- HfRu (110) (Pm3̄m) on an AlGaN₂ (100) (Pmc2₁) [wurtzite (11-20)] substrate: r²SCAN+rVV10 with HSE06 band edges (remark: this method failed a lab check: a barrier's change between two metals on one substrate) Schottky barrier to the conduction band 1.87 eV, Schottky barrier to the valence band 2.52 eV
- Co₂AlSi₂ (112̄0) (P3̄m1) on a CdS (112̄0) (P6₃mc) substrate: r²SCAN+rVV10 with HSE06 band edges (remark: this method failed a lab check: a barrier's change between two metals on one substrate) Schottky barrier to the conduction band -0.114 eV, Schottky barrier to the valence band 2.31 eV